Computed values

HISS gives yttrium disilicide (YSi$_2$) [P6/mmm] (uniaxial [1-100] strain of +1.2%) a lowest optical phonon at the zone centre (negative if imaginary) of 101.0 cm⁻¹. r²SCAN+rVV10 predicts that Pm-3m CoAl(110) on Pnma Na2S5(110) (remark: this method failed a lab check: work of separation) has a work of separation of 1.92 J/m². HSE06 + spin-orbit coupling predicts that electrons in MgZn3O4 [Pmn21] has a Seebeck coefficient at 300 K (doping 1e+18 per cm³) of -335 μV/K, a Seebeck coefficient at 300 K (doping 1e+19 per cm³) of -153 μV/K and a Seebeck coefficient at 300 K (doping 1e+20 per cm³) of -42 μV/K. DFT (r2SCAN) predicts that the (001) surface plane of Ni$_5$Ga$_6$ [Immm] (film 11.9 angstroms in thickness) has a surface energy of 1.27 J/m2.